Sr3S2Cl2 in C2/m by r2SCAN+rVV10 shifted to the HSE06 gap => direct absorption edge (α = 1 μm⁻¹) 4.53 eV, calculated absorption edge offset above Eg 0.26 eV, direct absorption edge (α = 10 μm⁻¹) 4.99 eV, direct contribution to the absorption coefficient at 589 nm 0.00 per μm, ideal solar cell efficiency for a 0.5 μm thick absorber with direct absorption only 0.0 %
Mg4SSe2Te in C222 by r2SCAN => longest S bond length in the first coordination shell 2.475 Å
ZnScNpO6 in P-31c by r2SCAN => E_above_hull 111 meV per atom, atomization energy per atom 5.66 eV/atom, mass density 6.73 g cm⁻³, ΔEf with SOC -2.713 eV/atom
TmNa2RbF6 in R3, oxygen at the fluorine position, site 9b at 0.01 0.34 0.13 by r2SCAN with HSE06 band edges => ZPL position for hole capture by a center of charge -1 4.76 eV, structural relaxation energy after a defect of charge -1 captures a hole 1.70 eV, average phonon energy ⟨ħω⟩ for hole trapping at a defect of charge -1 46 meV, lower bound on the Huang–Rhys factor S for hole capture in charge state -1 36.6, classical energy barrier for hole capture by multiphonon emission at charge -1 1.38 eV, Eem (radiative h⁺ capture, initial charge -1) 3.07 eV